Calculated properties

formula & symmetry & functional & r2SCAN square-wire resistivity ρ (w = 8 nm, T = 300 K) [μΩ·cm] \\
\hline
DyGa2Sn14 & F-43m & DFT-r2SCAN & 141.9 \\